## LaYRu2Si2 (P4mm)
r2SCAN results
cell volume per atom: 20 A^3/atom

## wurtzite beryllium telluride (P6₃mc), at 2 GPa
PBEsol results
lowest optical phonon frequency at Γ (imaginary shown as negative): 64.36 cm⁻¹
average lattice thermal conductivity at 300 K: 74.22 W/(m·K)
in-plane (⊥ c) lattice thermal conductivity at 300 K: 75.63 W/(m·K)
lattice thermal conductivity κL along c at 300 K: 71.40 W/(m·K)
average lattice thermal conductivity of the isotopically pure crystal at 300 K: 135.2 W/(m·K)